DFT results

r2SCAN meta-GGA predicts that VMo8 in I4/mmm has a resistivity times mean free path along worst axis of 7.75 ×10⁻¹⁶ Ω m².
LDA+U gives Ca2MnO2Cl2 in I4/mmm a net magnetic moment of 0.71 μB per atom.
r²SCAN+rVV10 with HSE06 band edges predicts that baddeleyite-structured ZrO2(−111) covered by K(110) has an electron barrier of 0.42 eV.
r2SCAN meta-GGA predicts that NbB in I41/amd has a shear modulus of 201 GPa and a Young's modulus of 485 GPa.
r²SCAN+rVV10 predicts that C22H18N4O2S2 in P-1 has a nearest neighbours (H–N) of 1.02 Å, a nearest neighbours (C–H) of 1.08 Å, a nearest neighbours (C–O) of 1.23 Å, a nearest neighbours (C–N) of 1.33 Å, a nearest neighbours (C–C) of 1.38 Å and a nearest neighbours (C–S) of 1.68 Å.
r2SCAN meta-GGA gives PrMo2Si2C in P4/mmm a plasma frequency of 3.84 eV, a rms Fermi velocity of 4.45 ×10⁵ m/s, a resistivity times mean free path of 15.6 ×10⁻¹⁶ Ω m², a lowest plasma frequency of 3.53 eV, a highest plasma frequency of 3.99 eV and a resistivity times mean free path along best axis of 14.8 ×10⁻¹⁶ Ω m².
HSE06 + SOC predicts that electrons in Bi2S3 in R-3m has a Seebeck coefficient at 900 K (doping 1e+18 per cm³) of -255 μV/K, a Seebeck coefficient at 900 K (doping 1e+19 per cm³) of -295 μV/K and a Seebeck coefficient at 900 K (doping 1e+20 per cm³) of -134 μV/K.
HSE06 hybrid DFT gives the O 1s core level of Zn4B6O12S in I-43m a binding energy from the valence band top of 527.94 eV.
r²SCAN+U predicts that Mn2SiO5 in Pnnm has a nearest neighbours (Si–O) of 1.61 Å and a nearest neighbours (Mn–O) of 1.87 Å.
r²SCAN+U predicts that Bi2NiTiO6 in R3 has an elastic constant (C11) of 226 GPa, an elastic constant (C12) of 127 GPa, an elastic constant (C13) of 54.1 GPa, an elastic constant (C33) of 144 GPa, an elastic constant (C44) of 48.7 GPa and an elastic constant (C14) of 17.7 GPa.
DFT (PBEsol) predicts that Nb6Co7 μ phase has a volume of 13.2 Å³ per atom.
r2SCAN meta-GGA predicts that Sr2Pt2Al in C2/c has a states at the Fermi level per eV per atom of its element (Sr 4d) of 0.20, a states at the Fermi level per eV per atom of its element (Pt 5d) of 0.10 and a states at the Fermi level per eV per atom of its element (Al 3p) of 0.51.
HSE06 hybrid DFT gives CuNiFeF6 in P42nm a calculated least direct gap of 1.29 eV.
r2SCAN meta-GGA gives RhPtSn2 in Pmc21 a states at Fermi level with spin-orbit coupling of 0.23 per eV per atom.
HSE06 on a learned potential's paths predicts that Lu vacancy hopping in zircon-type LuVO4 (ion charge: 3, path: the easiest) has a migration barrier of 2.25 eV.
r2SCAN meta-GGA predicts that Pd5Pt2Ag2 in P-1 has a formation energy of -0.03 eV per atom.